Crystal, Space group, Method, Result
orthorhombic Sr2InPuS5, Cmc2_1, r²SCAN+rVV10, first-neighbor distance r(In–S) 2.40 Å; first-neighbor distance r(Pu–S) 2.74 Å; first-neighbor distance r(Sr–S) 3.01 Å
rhombohedral Rb6SnBr8, R-3, r²SCAN+rVV10, first-neighbor distance r(Sn–Br) 2.99 Å; first-neighbor distance r(Rb–Br) 3.41 Å
tetragonal SrCa2LaRh, P4/mmm, DFT-r2SCAN, first-neighbor distance r(La–Rh) 2.73 Å; first-neighbor distance r(Ca–Rh) 2.91 Å; first-neighbor distance r(Sr–Ca) 3.99 Å
monoclinic MnNb3O6, C2/m, r²SCAN+U, first-neighbor distance r(Nb–O) 2.01 Å; first-neighbor distance r(Mn–O) 2.23 Å
PdPt14Ge, Cmmm, DFT-r2SCAN, dNN(Pt–Pt) 2.68 Å; first-neighbor distance r(Pt–Ge) 2.69 Å; first-neighbor distance r(Pd–Pt) 2.71 Å
tetragonal La2Ir3ZnGa4, P-4m2, DFT-r2SCAN, first-neighbor distance r(Ir–Ga) 2.53 Å; first-neighbor distance r(Zn–Ga) 2.53 Å; first-neighbor distance r(La–Ir) 3.22 Å
tetragonal FeBON, P4/nmm, DFT-r2SCAN, first-neighbor distance r(B–N) 1.46 Å; first-neighbor distance r(B–O) 1.73 Å; first-neighbor distance r(Fe–N) 1.95 Å
orthorhombic WCrB, Pnma, DFT-r2SCAN, first-neighbor distance r(Cr–B) 2.16 Å; first-neighbor distance r(W–B) 2.32 Å
triclinic Li2CaRuCl8, P-1, r²SCAN+rVV10, first-neighbor distance r(Ru–Cl) 2.29 Å; first-neighbor distance r(Li–Cl) 2.32 Å; first-neighbor distance r(Ca–Cl) 2.67 Å
tetragonal Co2Pt4CuAu, P4mm, DFT-r2SCAN, first-neighbor distance r(Co–Pt) 2.61 Å; first-neighbor distance r(Pt–Cu) 2.63 Å; dNN(Au–Au) 2.73 Å
Se, P3221, r²SCAN+rVV10, dNN(Se–Se) 2.35 Å
Co2VGe, Fm-3m, DFT-r2SCAN, first-neighbor distance r(Co–Ge) 2.48 Å; first-neighbor distance r(Co–V) 2.48 Å